Calculated properties

SnGeS3 (P21/c, no. 14)
functional: HSE06
unit cell volume: 565.4 Å³
number of atoms in the cell: 20

(N2H4)(Se2Br2)2 (P-1)
functional: r2SCAN
unit cell volume: 324.5 Å³
number of atoms in the cell: 14

ScRuZn2 (I4/mmm, no. 139)
functional: PET-OMAD-S (machine-learned potential)
unit cell volume (Z = 2): 117.4 Å³
volume per atom: 14.68 Å³

PtCoAl2 (P4/mmm, no. 123)
functional: PBE
unit cell volume (4 atoms): 52.92 Å³

MnRu3Si8 (P4/mmm, no. 123)
functional: r2SCAN
unit cell volume (12 atoms): 166.8 Å³

YCd4O(BO3)3 (Cm)
functional: rVV10
unit cell volume (Z = 2): 442.8 Å³

AuCuS4 (P2/c, no. 13)
functional: PBEsol
unit cell volume: 218.1 Å³
number of atoms in the cell: 12
volume per atom: 18.17 Å³

Cu2HgGeSe2Te2 (Amm2)
functional: PET-OMAD-S+D3(BJ) (machine-learned potential)
unit cell volume: 781.6 Å³
number of atoms in the cell: 32

RbCSeF3 (P21/c, no. 14)
functional: PBEsol
unit cell volume: 523.6 Å³
number of atoms in the cell: 24
volume per atom: 21.82 Å³

AlN (F-43m, no. 216)
functional: MEAM (force field)
unit cell volume (8 atoms): 83.17 Å³

Hf4Zr2Sn3N4 (P3m1, no. 156)
functional: r2SCAN
unit cell volume: 207.7 Å³
number of formula units Z: 1

Ca5PdAu4 (P4/mmm, no. 123)
functional: PBEsol
unit cell volume: 223.8 Å³
number of atoms in the cell: 10